First-principles data

GdPdBi (F-43m) | revPBE | elastic stiffness c33 112 GPa | elastic stiffness c44 33.5 GPa | elastic stiffness c66 33.5 GPa
CuW2Ta3 (P4/mmm) | PBEsol | elastic stiffness c33 324.4 GPa | elastic stiffness c44 65.63 GPa | Poisson's ratio (Voigt–Reuss–Hill average) 0.364 | longitudinal sound speed in the polycrystalline material 4.384 km s⁻¹ | v_t (polycrystal) 2.029 km s⁻¹ | θ_D from the mean sound velocity 270.2 K
Zn2Pt3Ta (P4/mmm) | PBEsol | elastic stiffness c33 269.6 GPa | elastic stiffness c44 107.6 GPa | Poisson's ratio (Voigt–Reuss–Hill average) 0.319 | longitudinal sound speed in the polycrystalline material 4.443 km s⁻¹ | v_t (polycrystal) 2.290 km s⁻¹ | θ_D from the mean sound velocity 312.2 K
Eu3Fe5O12 (Ia-3d) | LDA | elastic stiffness c33 222 GPa | elastic stiffness c44 60.0 GPa | elastic stiffness c66 60.0 GPa [measured: C44 = 76.2 GPa (garnet)]
Bi2Tl2Ca (P6_3/mmc) | PBEsol | elastic stiffness c33 41.60 GPa | elastic stiffness c44 8.99 GPa | Poisson's ratio (Voigt–Reuss–Hill average) 0.354 | longitudinal sound speed in the polycrystalline material 2.292 km s⁻¹ | v_t (polycrystal) 1.089 km s⁻¹ | θ_D from the mean sound velocity 111.0 K
Ag6CaGe2 (P4/mmm), lattice parameters set to CaAg6Sn2 values | HSE06 | elastic stiffness c33 64.40 GPa | elastic stiffness c44 22.71 GPa | Poisson's ratio (Voigt–Reuss–Hill average) 0.304 | longitudinal sound speed in the polycrystalline material 2.974 km s⁻¹ | v_t (polycrystal) 1.578 km s⁻¹ | θ_D from the mean sound velocity 187.9 K
yttrium chromate(V) (I4_1/amd) | BLYP | elastic stiffness c33 274 GPa | elastic stiffness c44 44.6 GPa | elastic stiffness c66 17.7 GPa
Ta2Mn3Au (P63/mmc) | PBEsol | elastic stiffness c33 415.7 GPa | elastic stiffness c44 94.93 GPa | Poisson's ratio (Voigt–Reuss–Hill average) 0.317 | longitudinal sound speed in the polycrystalline material 5.285 km s⁻¹ | v_t (polycrystal) 2.733 km s⁻¹ | θ_D from the mean sound velocity 380.6 K
ordered In0.75Ga0.25Sb (R3m) | PBEsol | elastic stiffness c33 84.55 GPa | elastic stiffness c44 19.78 GPa | Poisson's ratio (Voigt–Reuss–Hill average) 0.287 | theoretical Vickers hardness (H_v, empirical model) 3.320 GPa | longitudinal sound speed in the polycrystalline material 3.612 km s⁻¹ | v_t (polycrystal) 1.973 km s⁻¹
AlNbMo4 (P-3m1) | HSE06 | elastic stiffness c33 382.5 GPa | elastic stiffness c44 73.22 GPa | Poisson's ratio (Voigt–Reuss–Hill average) 0.341 | longitudinal sound speed in the polycrystalline material 6.155 km s⁻¹ | v_t (polycrystal) 3.025 km s⁻¹ | θ_D from the mean sound velocity 404.0 K
Al3Co2Ag (P4/mmm) | PBEsol | elastic stiffness c33 160.7 GPa | elastic stiffness c44 87.12 GPa | Poisson's ratio (Voigt–Reuss–Hill average) 0.304 | longitudinal sound speed in the polycrystalline material 6.040 km s⁻¹ | v_t (polycrystal) 3.208 km s⁻¹ | θ_D from the mean sound velocity 456.1 K
α-Ti (P63/mmc) | PBE | elastic stiffness c33 188 GPa | elastic stiffness c44 44.1 GPa | elastic stiffness c66 47.7 GPa [measured: C33 = 181 GPa (hcp), C44 = 46.7 GPa (hcp), C66 = 35.2 GPa (hexagonal, single crystal, 298 K)]